Within DFT (r2SCAN), ScCoIr2B (P4/mmm) is found to have an interband ε2 (0.5 eV) of 6.8, an interband ε2 (0.75 eV) of 8.6, an interband ε2 (1 eV) of 14, an interband ε2 (1.25 eV) of 17, an interband ε2 (1.5 eV) of 17 and an interband ε2 (2 eV) of 15.
Hf2InC MAX phase was studied in DFT (r2SCAN), where its reflectance (450 nm) equals 49 %, its reflectance (550 nm) equals 48 %, its reflectance (633 nm) equals 50 % and its reflectance (650 nm) equals 50 %.
Within r2SCAN and r2SCAN+rVV10, CaBiBS4 (C2/m) is found to have a static dielectric constant of 26.8.
K2GdF5 (Pnma) was studied in DFT (r2SCAN), where its mean phonon frequency (K) equals 137 cm-1, its mean phonon frequency (Gd) equals 142 cm-1 and its mean phonon frequency (F) equals 248 cm-1.
Y4GeTe2S (P2/m) was studied in r2SCAN+rVV10, where its elastic constant (C44) equals 62.4 GPa, its elastic constant (C55) equals 61.8 GPa, its elastic constant (C66) equals 48.8 GPa, its elastic constant (C15) equals -21.9 GPa, its elastic constant (C25) equals 21.6 GPa and its elastic constant (C35) equals 0.3 GPa.
Within DFT (r2SCAN), SrScSn (Pnma) is found to have a calculated band gap with spin-orbit coupling of 0.00 eV.
NaNdSe2 (R-3m) (at a temperature of 300 K) was studied in r2SCAN+rVV10, where its lattice thermal conductivity equals 3.5 W/(m K), its isotopically pure lattice thermal conductivity equals 3.6 W/(m K), its lattice thermal conductivity in 100 nm grains equals 2.8 W/(m K), its lattice thermal diffusivity equals 2.4 mm²/s, its isochoric heat capacity equals 1.49 MJ/(m³ K) and its heat capacity weighted anharmonic linewidth percent of frequency equals 1.9.
Ag2ZnSiS2Te2 (C2) was studied in hybrid DFT (HSE06), where its energy relative to the Fmm2 order equals -7.265 meV/atom.